DFT results

Q: What does MACE-MPA-0 (machine-learned potential) give for orthorhombic Nb₃RuO₈ [No. 71]?
A: The conventional cell volume is 285.9 Å³ and the number of formula units Z is 2.

Q: What does PBEsol give for 3R-AlCuO₂?
A: The volume of the unit cell (hexagonal axes, 12 atoms) is 120.3 Å³.

Task: estimate the r2SCAN result for orthorhombic Pt₂RhY₃ [No. 65].
Answer: unit cell volume 497.5 Å³ and number of formula units Z 4

Task: estimate the PBEsol result for trigonal Al₄CuAg₂Pt [No. 156].
Answer: unit-cell volume (8 atoms) 125.9 Å³

Task: estimate the r2SCAN result for rhombohedral Ni₈P₃ [No. 167].
Answer: unit cell volume (hexagonal axes) 1386 Å³ and number of formula units Z 12

Q: What does r2SCAN give for orthorhombic Ta₈RbB₂Te₈ [No. 31]?
A: The volume of the conventional unit cell is 1077 Å³ and the number of formula units Z is 2.

Q: What does r2SCAN+D3(BJ) give for tetragonal AgZnCuY₃ [No. 139]?
A: The cell volume V is 527.3 Å³ and the number of atoms in the cell is 24.

Task: estimate the rev-vdW-DF2 result for WTe2 [P-6m2].
Answer: cell volume (12 atoms) 311.8 Å³ and volume per atom 25.98 Å³

Task: estimate the r2SCAN result for LSO (Lu₂SiO₅).
Answer: cell volume V 819.2 Å³ and number of formula units Z 8

Q: What does SevenNet-l3i5 (machine-learned potential) give for K2OsF5Br [I4mm]?
A: The conventional cell volume is 366.4 Å³, the number of formula units Z is 2 and the volume per atom is 20.36 Å³.

Task: estimate the N12 result for rhombohedral CuScS₂ [No. 166].
Answer: cell volume V (hexagonal axes, Z = 3) 251.3 Å³ and volume per atom 20.94 Å³

Task: estimate the r2SCAN result for orthorhombic Pd₄Ca₃P₄ [No. 71].
Answer: volume of the conventional unit cell 401.9 Å³ and number of formula units Z 2

Task: estimate the r2SCAN result for Mg5Au3 [I4/mcm].
Answer: unit-cell volume (32 atoms) 599.4 Å³ and volume per atom 18.73 Å³

Task: estimate the r2SCAN result for orthorhombic Li₂FrAs [No. 59].
Answer: conventional cell volume (8 atoms) 221.7 Å³

Task: estimate the HSE06 result for tetragonal In₂SbBi [No. 122].
Answer: unit cell volume 587.1 Å³ and number of atoms in the cell 16

Q: What does MACE-MPA-0 (machine-learned potential) give for monoclinic Pb₅SrTe₆ [No. 12]?
A: The unit cell volume is 863.2 Å³, the number of formula units Z is 2 and the volume per atom is 35.97 Å³.

Q: What does HSE06 give for monoclinic Hg₂Cd₄SeTe₅ [No. 8]?
A: The volume of the conventional unit cell (24 atoms) is 823.2 Å³.

Task: estimate the revPBE result for cubic ZrAs [No. 216].
Answer: cell volume V 225.1 Å³, number of formula units Z 4 and volume per atom 28.14 Å³

Task: estimate the r2SCAN result for Mg2TaON2 [P-3m1].
Answer: cell volume V (6 atoms) 60.30 Å³ and volume per atom 10.05 Å³

Q: What does r2SCAN give for hexagonal Ga₂Ni₃Y [No. 191]?
A: The volume of the conventional unit cell (Z = 3) is 264.1 Å³ and the volume per atom is 14.67 Å³.

Task: estimate the r2SCAN result for cubic SnTcTi₂ [No. 225].
Answer: volume of the conventional unit cell 265.9 Å³ and number of atoms in the cell 16

Q: What does LDA give for TaTi3Ge2 [I4mm]?
A: The unit cell volume is 185.5 Å³ and the number of formula units Z is 2.

Q: What does HSE06 give for Ga2SiS [I-42d]?
A: The unit cell volume is 347.4 Å³ and the number of atoms in the cell is 16.

Task: estimate the SOGGA result for Cd3HgSb4As4 [R3m].
Answer: cell volume V (hexagonal axes, 36 atoms) 859.4 Å³

Task: estimate the HSE06+D3(BJ) result for trigonal Zr₃TiSSe₇ [No. 156].
Answer: volume of the conventional unit cell 272.2 Å³ and number of formula units Z 1

Q: What does N12 give for LiSr2RuO6 [I4/m]?
A: The volume of the unit cell (Z = 2) is 234.9 Å³.

Q: What does PBEsol give for tetragonal IrRuBaGe₂ [No. 119]?
A: The cell volume V is 201.4 Å³, the number of formula units Z is 2 and the volume per atom is 20.14 Å³.

Q: What does HSE06 give for hexagonal Zr₄N₂AsSb [No. 187]?
A: The unit cell volume (Z = 1) is 131.0 Å³.

Q: What does r2SCAN give for tetragonal Al₄Ba [No. 139]?
A: The unit cell volume is 235.5 Å³, the number of formula units Z is 2 and the volume per atom is 23.55 Å³.

Q: What does r2SCAN give for Tm5URu6 [Immm]?
A: The unit-cell volume is 444.7 Å³ and the number of formula units Z is 2.

Q: What does PET-OMAD-S (machine-learned potential) give for CoPdO₂ delafossite?
A: The unit cell volume (hexagonal axes) is 120.8 Å³, the number of formula units Z is 3 and the volume per atom is 10.06 Å³.

Task: estimate the r2SCAN+rVV10 result for galena (PbS).
Answer: cell volume V (Z = 4) 209.8 Å³ and volume per atom 26.22 Å³